{"compound": "CaBi2Se4", "space_group": "R-3m, #166", "method": "DFT (r2SCAN)", "cell volume (hexagonal axes) [Å³]": 615.1, "number of atoms in the cell": 21}
{"compound": "AuCo3Sn4", "space_group": "C2/m, #12", "method": "DFT (PBEsol)", "unit cell volume (16 atoms) [Å³]": 282.9}
{"compound": "Ni3Sn-type Ti3In", "method": "AM05", "unit cell volume (Z = 2) [Å³]": 139.7, "volume per atom [Å³]": 17.46}
{"compound": "double perovskite Sr2InNbO6", "space_group": "P21/c, #14", "method": "PBE+D3", "unit-cell volume [Å³]": 270.0, "number of formula units Z": 2}
{"compound": "antifluorite sodium selenide", "method": "DFT (LDA)", "cell volume V [Å³]": 293.6, "number of formula units Z": 4}
{"compound": "La3FeGa3Ge2", "space_group": "P-62m, #189", "method": "DFT (r2SCAN)", "unit cell volume (9 atoms) [Å³]": 198.0, "volume per atom [Å³]": 22.00}
{"compound": "ZnGe3O7", "space_group": "P-1, #2", "method": "DFT (r2SCAN)", "unit cell volume [Å³]": 210.5, "number of atoms in the cell": 22, "volume per atom [Å³]": 9.570}
{"compound": "CsAuO", "space_group": "I4/mmm, #139", "method": "DFT (r2SCAN)", "unit cell volume [Å³]": 648.0, "number of formula units Z": 8}
{"compound": "TaTeS", "space_group": "P21/m", "method": "r2SCAN+rVV10", "volume of the unit cell [Å³]": 140.0, "number of formula units Z": 2, "volume per atom [Å³]": 23.34}
{"compound": "GeO2 (germanium oxide)", "space_group": "I-4, #82", "method": "vdW-DF2", "unit cell volume (24 atoms) [Å³]": 433.9}
{"compound": "antifluorite magnesium stannide", "space_group": "Fm-3m, #225", "method": "WC", "unit cell volume [Å³]": 306.2, "number of atoms in the cell": 12}
{"compound": "CoIr2Pd", "space_group": "R3m, #160", "method": "DFT (r2SCAN)", "unit-cell volume (hexagonal axes) [Å³]": 164.2, "number of formula units Z": 3}
{"compound": "LiH (lithium hydride)", "space_group": "R3m, #160", "method": "hybrid DFT (HSE06)", "unit cell volume (hexagonal axes) [Å³]": 97.14, "number of formula units Z": 6, "volume per atom [Å³]": 8.095}
{"compound": "Co5RuGe2Si", "space_group": "Amm2, #38", "method": "hybrid DFT (HSE06)", "remark": "doubtful: it relaxed to a cell whose proportions differ from the given one's by over 8%", "unit cell volume [Å³]": 230.2, "number of atoms in the cell": 18}
{"compound": "WPt5", "space_group": "P-62m, #189", "method": "optB88-vdW", "unit cell volume (Z = 1) [Å³]": 94.42, "volume per atom [Å³]": 15.74}
{"compound": "Cu2BaNb2O7", "space_group": "I4/mmm, #139", "method": "DFT (r2SCAN)", "cell volume (Z = 2) [Å³]": 308.9, "volume per atom [Å³]": 12.87}